DFT results

We ran HSE06 with spin–orbit coupling on mobile electrons in HfS2 in No. 194 and found that its max. power factor/τ (T = 300 K) is 15 ×10¹⁰ W/(m K² s), its max. power factor/τ (T = 600 K) is 41 ×10¹⁰ W/(m K² s) and its max. power factor/τ (T = 900 K) is 78 ×10¹⁰ W/(m K² s). We ran r2SCAN with spin–orbit coupling on mobile electrons in orthorhombic BaF2 in No. 62 and found that its maximum S²σ/τ at 300 K for abs(S) ≥ 100 μV/K is 3.8 ×10¹⁰ W/(m K² s) and its maximum S²σ/τ at 600 K for abs(S) ≥ 100 μV/K is 14 ×10¹⁰ W/(m K² s). When electrons in U2SiO8·2H2O in Fddd is calculated with r2SCAN with spin–orbit coupling (remark: The electrons are so heavy that they may hop rather than move in bands, which the calculation assumes), the max. power factor/τ (T = 300 K) is 4.5 ×10¹⁰ W/(m K² s), the max. power factor/τ (T = 600 K) is 4.3 ×10¹⁰ W/(m K² s) and the max. power factor/τ (T = 900 K) is 3.4 ×10¹⁰ W/(m K² s). We ran r2SCAN with spin–orbit coupling on mobile electrons in Ba5Sb2OSe in No. 123 (remark: The undoped crystal's own electrons and holes change the coefficient by 10 μV/K or more up to 10¹⁸ per cm³ at 900 K, and the second set's often at heavier doping and lower temperature too. Those values hang on the gap, and on giving electrons and holes the same relaxation time. r2SCAN usually makes a gap too narrow) and found that its max. power factor/τ (T = 300 K) is 8.0 ×10¹⁰ W/(m K² s), its max. power factor/τ (T = 600 K) is 22 ×10¹⁰ W/(m K² s) and its max. power factor/τ (T = 900 K) is 37 ×10¹⁰ W/(m K² s). When electrons in Ba2InO3Br in P4/nmm is calculated with r2SCAN with spin–orbit coupling, the max. power factor/τ (T = 300 K) is 2.7 ×10¹⁰ W/(m K² s), the max. power factor/τ (T = 600 K) is 8.1 ×10¹⁰ W/(m K² s) and the max. power factor/τ (T = 900 K) is 15 ×10¹⁰ W/(m K² s). When p-type conduction in CaTiF6 in No. 225 is calculated with HSE06 with spin–orbit coupling (remark: The holes are so heavy that they may hop rather than move in bands, which the calculation assumes), the max. power factor/τ (T = 300 K) is 28 ×10¹⁰ W/(m K² s), the max. power factor/τ (T = 600 K) is 31 ×10¹⁰ W/(m K² s) and the max. power factor/τ (T = 900 K) is 29 ×10¹⁰ W/(m K² s). When holes in CsSH in I4/m is calculated with r2SCAN with spin–orbit coupling, the max. power factor/τ (T = 300 K) is 14 ×10¹⁰ W/(m K² s), the max. power factor/τ (T = 600 K) is 34 ×10¹⁰ W/(m K² s) and the max. power factor/τ (T = 900 K) is 42 ×10¹⁰ W/(m K² s). When mobile electrons in AgTaO3 in No. 127 is calculated with r2SCAN with spin–orbit coupling, the max. power factor/τ (T = 300 K) is 22 ×10¹⁰ W/(m K² s), the max. power factor/τ (T = 600 K) is 58 ×10¹⁰ W/(m K² s) and the max. power factor/τ (T = 900 K) is 93 ×10¹⁰ W/(m K² s). We ran r2SCAN with spin–orbit coupling on electrons in NaCaAlF6 in P321 and found that its max. power factor/τ (T = 300 K) is 3.2 ×10¹⁰ W/(m K² s), its max. power factor/τ (T = 600 K) is 9.1 ×10¹⁰ W/(m K² s) and its max. power factor/τ (T = 900 K) is 17 ×10¹⁰ W/(m K² s). We ran r2SCAN with spin–orbit coupling on p-type conduction in Te2SO7 in No. 31 and found that its max. power factor/τ (T = 300 K) is 7.3 ×10¹⁰ W/(m K² s), its max. power factor/τ (T = 600 K) is 13 ×10¹⁰ W/(m K² s) and its max. power factor/τ (T = 900 K) is 15 ×10¹⁰ W/(m K² s). When holes in cubic NiP2 in Pa-3 is calculated with r2SCAN with spin–orbit coupling (remark: The undoped crystal's own electrons and holes change the coefficient by 10 μV/K or more up to 10²⁰ per cm³ at 300 K, up to 10²⁰ at 600 K and up to 10²¹ at 900 K, and the second set's often at heavier doping and lower temperature too. Those values hang on the overlap, and on giving electrons and holes the same relaxation time. r2SCAN can close a real gap. HSE06 gives these bands no gap), the max. power factor/τ (T = 300 K) is 27 ×10¹⁰ W/(m K² s), the max. power factor/τ (T = 600 K) is 89 ×10¹⁰ W/(m K² s) and the max. power factor/τ (T = 900 K) is 140 ×10¹⁰ W/(m K² s). When mobile electrons in CsAgBr2 in No. 63 is calculated with HSE06 with spin–orbit coupling, the max. power factor/τ (T = 300 K) is 2.3 ×10¹⁰ W/(m K² s), the max. power factor/τ (T = 600 K) is 6.3 ×10¹⁰ W/(m K² s) and the max. power factor/τ (T = 900 K) is 11 ×10¹⁰ W/(m K² s). We ran HSE06 with spin–orbit coupling on mobile electrons in Pt5InAs in No. 123 and found that its max. power factor/τ (T = 300 K) is 0.44 ×10¹⁰ W/(m K² s), its max. power factor/τ (T = 600 K) is 2.4 ×10¹⁰ W/(m K² s) and its max. power factor/τ (T = 900 K) is 5.9 ×10¹⁰ W/(m K² s). When electrons in LiBeAs in P4/nmm is calculated with r2SCAN with spin–orbit coupling, the max. power factor/τ (T = 300 K) is 24 ×10¹⁰ W/(m K² s), the max. power factor/τ (T = 600 K) is 67 ×10¹⁰ W/(m K² s) and the max. power factor/τ (T = 900 K) is 110 ×10¹⁰ W/(m K² s). When mobile electrons in L-SbOF is calculated with r2SCAN with spin–orbit coupling, the max. power factor/τ (T = 300 K) is 8.1 ×10¹⁰ W/(m K² s), the max. power factor/τ (T = 600 K) is 27 ×10¹⁰ W/(m K² s) and the max. power factor/τ (T = 900 K) is 50 ×10¹⁰ W/(m K² s). We ran r2SCAN with spin–orbit coupling on mobile electrons in BaIn2(P2O7)2 in No. 15 and found that its max. power factor/τ (T = 300 K) is 2.9 ×10¹⁰ W/(m K² s), its max. power factor/τ (T = 600 K) is 8.1 ×10¹⁰ W/(m K² s) and its max. power factor/τ (T = 900 K) is 14 ×10¹⁰ W/(m K² s).